DFT results

monoclinic Cs2PuI4Cl2 (C2/m, no. 12)
functional: r2SCAN+rVV10
spacing between the uppermost valence band and the next one of like spin: 0.01 eV

CaF2-type cobalt disilicide (100), outermost layer half a plane of Co, subsurface 2 Si
functional: r2SCAN meta-GGA
surface energy: 2.5 J/m²

triclinic C15H13BrCl2N2O3 (P-1, no. 2)
functional: r2SCAN+rVV10
mean atomic volume: 10 Å^3/atom

tetragonal Ru2NiAgAl2 (P4mm, no. 99), external pressure of 5 GPa
functional: r2SCAN meta-GGA
cell length a: 2.926 angstrom
unit-cell edge length c: 18.52 angstrom
D_calc: 8.853 g cm⁻³
average nearest-neighbor distance: 2.531 angstrom
mean first-shell distance at the Ag site: 2.816 angstrom